Calculated properties

Fe3Al (Fm-3m); LDA (VWN); electronic DOS in a window of about ±0.4 eV centered on the Fermi energy 1.169 states/eV per atom; spin polarization near E_F -5.87 %; maximum site-projected spin moment 2.267 Bohr magnetons [measured: ordered moment = 2.18 μB (DO3, for Fe, 300 K, Fe_II site, spin moment, corrected to perfect atomic order)]
FrNbOBr4 (C2, no. 5), neutral Br monovacancy (site 1 of 2), 35-atom supercell, referenced to the pure elements; hybrid DFT (HSE06) (remark: doubtful: it includes the strain energy of another functional's geometry); ΔE_f 1.89 eV
Zr2TiHfN4 (I4/mmm); DFT (PBEsol); incompressibility 275 GPa
lanthanum zinc silicide (LaZnSi) (P4/nmm, no. 129); PET-OMAD-S (machine-learned potential); c11 62.20 GPa; c12 63.49 GPa; c13 31.85 GPa; c33 52.28 GPa; c44 23.86 GPa
indium monosulfide (Pnnm, no. 58); hybrid DFT (HSE06); calculated band gap E_g 2.21 eV [measured: band gap = 1.9 eV (orthorhombic)]
weberite Na2CuGaF7; r²SCAN+U; closest Cu–F contact distance 1.88 Å; closest Ga–F contact distance 1.88 Å; closest Na–F contact distance 2.13 Å
ZrMnSi2 (Immm); DFT (r2SCAN); g(E_F) 0.36 per eV per atom
Li2TlSbCl6 (R-3); r²SCAN + spin-orbit coupling; r2SCAN band gap with spin-orbit coupling 2.77 eV
Ge–Sb–Se glass (6 at.% Ge, 45 at.% Sb and 49 at.% Se); r²SCAN+rVV10 (remark: a learned potential made the glass; this method failed its lab check; its conductivities tend to be low); κ_AF at 300 K 0.159 W m-1 K-1; thermal diffusivity D at T = 300 K 0.121 mm²/s
brownmillerite Ca2FeGaO5; r²SCAN+U; closest Ga–O contact distance 1.82 Å; closest Fe–O contact distance 1.96 Å; closest Ca–O contact distance 2.31 Å
intermetallic Y2ScZn6Al6 (Fmmm, no. 69), ε_[001] = +2.4%, uniaxial; HISS; calculated band gap E_g 0.00 eV
AgCd2AlO4 (I-42m), electrons; r²SCAN + spin-orbit coupling (remark: The undoped crystal's own electrons and holes change the coefficient by 10 μV/K or more up to 10¹⁸ per cm³ at 300 K, up to 10¹⁹ at 600 K and up to 10¹⁹ at 900 K, and the second set's often at heavier doping and lower temperature too. Those values hang on the gap, and on giving electrons and holes the same relaxation time. r2SCAN usually makes a gap too narrow. HSE06 gives these bands a gap of 1.34 eV); maximum S²σ/τ at 300 K 1.9 ×10¹⁰ W/(m K² s); maximum S²σ/τ at 600 K 5.2 ×10¹⁰ W/(m K² s); maximum S²σ/τ at 900 K 9.1 ×10¹⁰ W/(m K² s)
chromium nickel antimonide (CrNi3Sb4) (P-3m1, no. 164); DFT (r2SCAN); shortest Ni–Ni bond length 2.57 Å; closest Ni–Sb contact distance 2.58 Å; closest Cr–Ni contact distance 2.72 Å
Co2Ni3Cu (P4/mmm), (101) surface, ending in CoNi over NiCu; DFT (r2SCAN); workfunction 4.45 eV
gallium bismuthide (P4/nmm, no. 129); r²SCAN+rVV10; mean atomic volume 26.9 Å^3/atom
CsCuIF (P3m1, no. 156); r²SCAN+rVV10; V_zz at the F nucleus 6.31 ×10²¹ V/m²; quadrupole asymmetry parameter for fluorine 0.00